Calculated properties

Crystal & Functional & Unit-cell volume (Z = 2) [Å³] \\
\hline
NiAs-type chromium monotelluride & DFT-PBEsol & 83.71 \\